DFT results

r2SCAN with HSE06 band edges run on SrGa2O4 in P21/c, Ga on Sr's site, site 4e at 0.46 0.74 0.15, in the growth that favours it most finished: formation energy (charge +1, Fermi level at VBM) = -1.26 eV, formation energy (charge 0, Fermi level at VBM) = 2.29 eV, formation energy (charge -1, Fermi level at VBM) = 5.99 eV
DFT (r2SCAN) run on Zn2GeSiAs4 in I-42m finished: E_f = -0.2 eV/atom